First-principles data

r2SCAN gives Hf₅Sn₃ [P6₃/mcm] a net magnetic moment per f.u. of 0.00 Bohr magnetons.
MS2 predicts that L12 scandium trialuminide [Pm-3m] has a magnetic moment per formula unit of 0.00 μB.
r²SCAN+U gives Ni3WO6 [R3] a net magnetic moment per f.u. of 0.00 Bohr magnetons.
r2SCAN predicts that Mn₄Fe₃Al₂ [P-1] has a total magnetic moment per formula unit of 21.00 μB.